First-principles data

1. zinc-blende InP (space group F-43m), Cd on In's site next to a vacancy of In: r²SCAN (remark: Cd_In–v_In(0) can rearrange into a lower defect; the host may rearrange around Cd_In–v_In(0); Cd_In–v_In can rearrange into a lower defect) (0/3−) level relative to the valence band maximum 0.93 eV
2. amorphous Al<sub>3</sub>NO<sub>3</sub>, fluorine interstitial, mean of the individual site values: r²SCAN (remark: the same calculation in HSE06 failed its lab check in oxides; a learned potential made the glass) (0/1−) level relative to the valence band maximum 0.81 eV
3. m-hafnia, defect pair of yttrium replacing hafnium and the oxygen vacancy: r²SCAN (1+/0) level relative to the valence band maximum 3.08 eV, (0/1−) level relative to the valence band maximum 3.77 eV, (1−/2−) level relative to the valence band maximum 4.72 eV
4. Cd<sub>2</sub>SeS (space group P-4m2, no. 115), fluorine replacing selenium: HSE06 (1+/0) level relative to the valence band maximum 1.74 eV, (1+/0) level's depth below the conduction band minimum 0.02 eV
5. Cd2Sn2AsP3 (space group C2), Sn vacancy: HSE06 (remark: further charges may be stable) (2+/0) level relative to the valence band maximum 0.15 eV, (2+/0) level's depth below the conduction band minimum 0.82 eV
6. MgCdTe<sub>2</sub> (space group P-4m2, no. 115), hydrogen interstitial: r2SCAN+rVV10 with HSE06 band edges (1+/1−) level relative to the valence band maximum 1.17 eV, (1+/1−) level's depth below the conduction band minimum 1.20 eV
7. hafnium orthosilicate (HfSiO<sub>4</sub>) (space group I4<sub>1</sub>/amd, no. 141), defect pair of lanthanum replacing hafnium and lanthanum replacing hafnium: r²SCAN (0/1−) level relative to the valence band maximum 0.15 eV, (1−/2−) level relative to the valence band maximum 0.51 eV
8. lithium aluminium amide (LiAl(NH<sub>2</sub>)<sub>4</sub>) (space group P2<sub>1</sub>/c, no. 14), nitrogen vacancy, crystallographic site 4e, x/a = 0.21, y/b = 0.54, z/c = 0.23: DD-RSH-CAM (remark: further charges may be stable) (1+/0) level relative to the valence band maximum 5.12 eV, (1+/0) level's depth below the conduction band minimum 2.32 eV
9. α-quartz SiO2 (space group P3221), C on O's site next to C on O's site: r²SCAN (remark: the host may rearrange around C_O–C_O(+2)) (2+/0) level relative to the valence band maximum 1.27 eV
10. HfZrO4 (space group Pc), Ga on Hf's site next to La on Hf's site, an ordered alloy: PBE0 (remark: the host may rearrange around Ga_Hf–La_Hf(0)) (0/2−) level relative to the valence band maximum 1.96 eV
11. AgAuTeSe3 (space group P21/m), Br on Se's site, site 4f at 0.06 0.01 0.29: HSE06 (remark: further charges may be stable) (1+/0) level relative to the valence band maximum 0.20 eV, (1+/0) level's depth below the conduction band minimum 0.02 eV
12. beta-silicon nitride, defect pair of carbon replacing nitrogen and carbon replacing silicon: HSE06 (3+/2+) level relative to the valence band maximum 0.02 eV, (3+/2+) level's depth below the conduction band minimum 5.75 eV, (2+/1+) level relative to the valence band maximum 0.23 eV, (2+/1+) level's depth below the conduction band minimum 5.55 eV, (1+/0) level relative to the valence band maximum 0.87 eV, (1+/0) level's depth below the conduction band minimum 4.90 eV
13. amorphous La<sub>2</sub>Hf<sub>2</sub>O<sub>7</sub>, fluorine interstitial, mean of the individual site values: r²SCAN (remark: the same calculation in HSE06 failed its lab check; a learned potential made the glass) (0/1−) level relative to the valence band maximum 0.25 eV
14. ZnSn<sub>2</sub>O<sub>5</sub> (space group Cmcm, no. 63), hydrogen interstitial: DD-RSH-CAM (1+/0) level relative to the valence band maximum 4.27 eV, (1+/0) level's depth below the conduction band minimum 0.02 eV
15. HgBeSe2 (space group I-42d), interstitial Se: HSE06 (2+/1+) level relative to the valence band maximum 0.51 eV, (2+/1+) level's depth below the conduction band minimum 1.35 eV, (1+/0) level relative to the valence band maximum 0.63 eV, (1+/0) level's depth below the conduction band minimum 1.23 eV
16. LiCa<sub>7</sub>Ge<sub>3</sub>H<sub>3</sub> (space group Pnma, no. 62), germanium vacancy, on the 4c site with fractional coordinates (0.39, 0.25, 0.42): r2SCAN with HSE06 band edges (remark: further charges may be stable) (3+/2+) level relative to the valence band maximum 0.08 eV, (3+/2+) level's depth below the conduction band minimum 1.16 eV, (2+/1+) level relative to the valence band maximum 1.19 eV, (2+/1+) level's depth below the conduction band minimum 0.05 eV, (1+/0) level relative to the valence band maximum 1.23 eV, (1+/0) level's depth below the conduction band minimum 0.01 eV
17. LaMg<sub>2</sub>NbN<sub>4</sub> (space group Pmn2<sub>1</sub>, no. 31), niobium antisite on the magnesium site: HSE06 (0/1−) level relative to the valence band maximum 3.27 eV, (0/1−) level's depth below the conduction band minimum 0.23 eV
18. Ca8AsP3I4 (space group R-3m), As on P's site: DD-RSH-CAM (1+/0) level relative to the valence band maximum 0.22 eV, (1+/0) level's depth below the conduction band minimum 2.53 eV